Simulation summary

r²SCAN gives Ni1 Ta7 in I4/mmm, #139 a volume of the conventional unit cell (16 atoms) of 273.8 Å³.